NiSi(BO3)2 (No. 148); r²SCAN+U; cell volume V (hexagonal axes) 242.4 Å³; number of formula units Z 3
eitelite Na2Mg(CO3)2; PBEsol, at 300 K with vibrations, on the crystal relaxed again in that; cell volume V (hexagonal axes) 355.4 Å³; number of atoms in the cell 33